Calculated properties

r2SCAN run on Sc₄GaGeN (space group Cmcm) finished: EFG V_zz (Ga) = -2.39 ×10²¹ V/m², Ga-site field-gradient asymmetry parameter = 0.04, absolute value of eQV_zz/h at the gallium nucleus = 9.89 MHz, highest-frequency Ga NQR line = 4.94 MHz, EFG V_zz (Ge) = -4.30 ×10²¹ V/m², Ge-site field-gradient asymmetry parameter = 0.03